First-principles data

hexagonal Ba₃AlN₃ (barium aluminum nitride) (space group P6₃/m, hexagonal), at 600 K by r2SCAN → phonon thermal conductivity in the a direction inside one 100 nm grain 0.86 W/mK, lattice thermal conductivity along the b axis within a single 100 nm grain 0.86 W/mK, lattice thermal conductivity along the c axis within a single 100 nm grain 1.6 W/mK